1. Ni3V2S6 (R-3, rhombohedral): r2SCAN unit-cell volume (hexagonal axes, Z = 3) 505.6 Å³
2. Mg2ZnO3 (P-3m1): PET-OMAD-S (machine-learned potential) unit-cell volume (Z = 1) 56.92 Å³
3. wurtzite ZnS (P63mc): r2SCAN unit-cell volume (4 atoms) 78.35 Å³
4. AuInTe2 (P1): r2SCAN-L unit-cell volume (Z = 2) 262.9 Å³
5. BaEr2ZnO5 (Pnma, orthorhombic): PBE+D3 unit-cell volume (36 atoms) 487.1 Å³, volume per atom 13.53 Å³
6. ZrSn3O8 (Cm, monoclinic): rigid-ion Morse (force field) unit-cell volume 342.1 Å³, number of atoms in the cell 24
7. HfTa3O8 (P4/mmm, tetragonal): SevenNet-0 (machine-learned potential) unit-cell volume (Z = 1) 127.6 Å³
8. SiGe (P6_3/mmc, hexagonal): MACE-MPA-0 (machine-learned potential) unit-cell volume 73.52 Å³, number of formula units Z 2
9. Ba2Cu2Cd2Te5 (C2/m, monoclinic): SevenNet-0 (machine-learned potential) unit-cell volume (Z = 2) 719.2 Å³
10. TlCd5O(OH)6F5 (P1, triclinic): r2SCAN+rVV10 unit-cell volume 271.0 Å³, number of formula units Z 1, volume per atom 11.29 Å³
11. LiCa (P4/mmm): SevenNet-0 (machine-learned potential) unit-cell volume 62.62 Å³, number of formula units Z 1, volume per atom 31.31 Å³
12. TlPt2S3 (P-3m1, trigonal): r2SCAN unit-cell volume (Z = 2) 268.1 Å³
13. MgScInGa (Pmmm): r2SCAN unit-cell volume (4 atoms) 79.58 Å³, volume per atom 19.90 Å³
14. FeCo4Pd (P2/m): PBEsol unit-cell volume 68.40 Å³, number of atoms in the cell 6
15. Mo6SbS8 (R-3, rhombohedral): GFN1-xTB (tight binding) unit-cell volume (hexagonal axes, Z = 3) 830.5 Å³
16. ZrOsSn (P-62m): HSE06 unit-cell volume (9 atoms) 172.0 Å³